When Ta3Hf4VSi8 (#25) is calculated with r2SCAN+D3(BJ), the unit cell volume is 258.7 Å³, the number of atoms in the cell is 16 and the volume per atom is 16.17 Å³.

We ran DFT-PBE on In2Al2PSb3 (#25) and found that its unit cell volume is 243.4 Å³ and its number of formula units Z is 1.